First-principles data

| Compound | Space group | Theory | Remark | Bulk modulus [GPa] |
|---|---|---|---|---|
| Ca3LaP3 | P213, cubic | DFT (r2SCAN) | - | 54 |
| ordered Sc0.4Al0.6N | Imm2, orthorhombic | MACE-MPA-0 (machine-learned potential) | - | 164 |
| ZrTiCu | Imma, orthorhombic | PET-OMAD-S (machine-learned potential) | - | 107 |
| MnSeO4 (manganese selenate) | Pmn21, orthorhombic | r2SCAN+U | - | 68 |
| RaBaWO5 | Pnma | DFT (r2SCAN) | - | 85 |
| Nb3VAu2 | P1, triclinic | PET-MAD-S 1.6 (machine-learned potential) | - | 160 |
| CsYHf2Zr2N6 | P-3m1, trigonal | DFT-PBEsol | - | 170 |
| Cd4BeS5 | I-4, tetragonal | DFT (r2SCAN) | - | 66 |
| PmPo | Fm-3m, cubic | r2SCAN+rVV10 | - | 59 |
| C8H12F6N4O6S2Zn | P-1, triclinic | r2SCAN+rVV10 | - | 12 |
| Ba8MgAu4 | C2/m, monoclinic | DFT (r2SCAN) | - | 17 |
| Ca4In3 | R-3, rhombohedral | DFT (r2SCAN) | - | 35 |
| La2Pd4InSi3 | P-4m2 | DFT (r2SCAN) | - | 120 |
| CoPt2 | Cmcm, orthorhombic | DFT (r2SCAN) | - | 230 |
| ordered CoGa0.2Al0.8 | P4/mmm, tetragonal | DFT (r2SCAN) | - | 176 |
| Zn(N3)2 (zinc azide) | C2, monoclinic | DFT (r2SCAN) | - | 20 |
| ordered SnGe1.5Si0.5N4 | R3m, rhombohedral | PET-OMat-S (machine-learned potential) | - | 191 |
| C15H12N2O3 | P21, monoclinic | r2SCAN+rVV10 | - | 11 |
| InGaS2 | Cm | PET-OMAD-S+D3(BJ) (machine-learned potential) | doubtful: it relaxed to a cell whose proportions differ from the given one's by over 8% | 50 |
| Zr2N2S | P-3m1 | DFT (r2SCAN) | - | 168 |
| ZrW2C2 | Immm, orthorhombic | DFT-PBEsol | - | 220 |
| ordered Sn0.5Ge0.5Se0.5S0.5 | P21/m, monoclinic | r2SCAN+rVV10 | - | 30 |
| MgTiPt2Sb2 | I-42d | DFT (r2SCAN) | - | 127 |
| Ca2Ru2O7 | Fd-3m, cubic | DFT (r2SCAN) | - | 168 |
| LaPd5As | P4/mmm, tetragonal | DFT (r2SCAN) | - | 129 |
| RhIr5B4 | C2/m, monoclinic | DFT (r2SCAN) | - | 304 |
| BeZnGe2N4 | I-4, tetragonal | DFT-PBEsol | - | 190 |
| TiSe2 | Fd-3m | DFT (r2SCAN) | - | 46 |
| Sr2La3PaN6 | C2/m, monoclinic | DFT (r2SCAN) | - | 112 |
| AuSnSb2 | Cmmm | DFT (r2SCAN) | - | 70 |
| In4AsSe3 | I4/mmm, tetragonal | r2SCAN+rVV10 | - | 66 |
| NaTa12Nb4W5TeSe | P4/nmm, tetragonal | DFT (r2SCAN) | - | 132 |